We ran HSE06 on InBiSe2 [R3m] (+1% strain applied along the [1-100] axis) and found that its electron band mass is 0.24 m0.

When 1L-W0.25Mo0.75S2/1L-WSeS is calculated with r2SCAN+rVV10, the binding energy between the layers is 17.7 meV/Å², the separation between the two sheets is 3.38 Å and the potential step due to the interface dipole is 0.0243 eV.